DFT results

Crystal, Space group, Case, Theory, Remark, Result
Be3ZnS2Se2, R3m, -3% biaxial strain in the (0001) plane, r²SCAN, -, lattice strain Δd/d0 of the (0001) planes 1.324 %
Ta4AlC3 MAX phase, -, Si as a dilute alloying solute, r²SCAN, it replaces Al; with a chemical potential of -0.16 eV for the replaced atom, enthalpy of solution from the pure element 0.52 eV